DFT results

## sodium molybdenum sulfide (NaMo2S4) (space group C2/m, #12)
DFT (PBEsol) results
density: 4.34 g/cm³
states at Fermi level: 0.19 per eV per atom

## Li2PdSn intermetallic (space group F-43m, #216)
r2SCAN meta-GGA results
density: 6.24 g/cm³
cohesive energy: 3.22 eV/atom
states at Fermi level: 0.33 per eV per atom

## lutetium nickel silicide (LuNi2Si2) (space group I4/mmm, #139)
r2SCAN meta-GGA results
density: 8.12 g/cm³
energy above competing phases: -56 meV/atom
cohesive energy: 5.44 eV/atom
states at Fermi level: 0.59 per eV per atom

## Ba6 N2 Po3 (space group R-3c, #167)
r2SCAN+rVV10 results
density: 6.36 g/cm³
cohesive energy: 4.14 eV/atom

## IrZnGa intermetallic (space group Pmmm, #47)
r2SCAN meta-GGA results
density: 10.66 g/cm³
cohesive energy: 4.22 eV/atom
states at Fermi level: 0.261 per eV per atom

## niobium molybdenum silicide (NbMo4Si3) (space group C2/m, #12)
DFT (PBE) results
density: 7.90 g/cm³
energy above competing phases: -6 meV/atom
cohesive energy: 6.20 eV/atom
states at Fermi level: 0.51 per eV per atom

## MnO (manganese(II) oxide) (space group P-6m2, #187)
r2SCAN+U results
density: 5.35 g/cm³
energy above competing phases: 45 meV/atom
experimental value: MnO (Fm-3m): density 5.44 g/cm³ (given as specific gravity)

## BiCd2O2(PO4) (space group Pnma)
r2SCAN meta-GGA results
density: 6.50 g/cm³
energy above competing phases: -16 meV/atom
cohesive energy: 4.28 eV/atom

## yttrium copper bromide (Y2CuBr) (space group R-3m, #166)
r2SCAN meta-GGA results
density: 5.26 g/cm³
energy above competing phases: 106 meV/atom
cohesive energy: 4.12 eV/atom
states at Fermi level: 0.81 per eV per atom

## zirconium cobalt antimonide (Zr2CoSb2) (space group Pn-3m, #224)
r2SCAN meta-GGA results
density: 7.42 g/cm³
energy above competing phases: 99 meV/atom
cohesive energy: 4.79 eV/atom
states at Fermi level: 0.29 per eV per atom

## C1 Nb2 Si3 Zr3 (space group P63/mcm, #193)
r2SCAN meta-GGA results
density: 6.39 g/cm³
energy above competing phases: 2 meV/atom
cohesive energy: 6.66 eV/atom
states at Fermi level: 0.18 per eV per atom

## 2H-tungsten ditelluride (space group P63/mmc, #194)
r2SCAN+D4 results
density: 9.10 g/cm³
energy above competing phases: 43 meV/atom
experimental value: WTe2 (Pmn21): density 9.4 g/cm³